TiWO5 in P21/c by r2SCAN+rVV10 => density 6.67 g/cm³, energy above competing phases 17 meV/atom, cohesive energy 6.70 eV/atom
LuScIn in P4/nmm by GGA-PBEsol (remark: without LO-TO splitting) => top optical phonon 232 cm-1
cadmium telluride, As_Te–In_Cd center by HSE06 => net spin moment (charge 0) 0 μB
ScSbSe3 in R3m by r2SCAN+rVV10 (remark: without LO-TO splitting) => top optical phonon 273 cm-1
CaZn(CO3)2 in R-3, interstitial Zn by r2SCAN with HSE06 band edges (remark: further charges may be stable) => transition level above valence band (+2/+1) 3.21 eV, transition level below conduction band (+2/+1) 2.97 eV, transition level above valence band (+1/0) 4.11 eV, transition level below conduction band (+1/0) 2.07 eV
Ag2Br2F in Pnma by r²SCAN => reflectance (450 nm) 5 %, reflectance (550 nm) 21 %, reflectance (633 nm) 29 %, reflectance (650 nm) 29 %
rosiaite-type strontium metaantimonate, at T = 600 K by r²SCAN => lattice thermal conductivity within one 100 nm grain (a) 5.0 W/(m K), lattice thermal conductivity within one 100 nm grain (b) 5.0 W/(m K), lattice thermal conductivity within one 100 nm grain (c) 1.9 W/(m K)
BaNd2ZnS5 in I4/mcm, at T = 300 K by r²SCAN => lattice thermal conductivity 1.4 W/(m K), isotopically pure lattice thermal conductivity 1.4 W/(m K), lattice thermal conductivity in 100 nm grains 1.1 W/(m K), lattice thermal diffusivity 0.86 mm²/s, isochoric heat capacity 1.64 MJ/(m³ K), heat capacity weighted anharmonic linewidth percent of frequency 3.7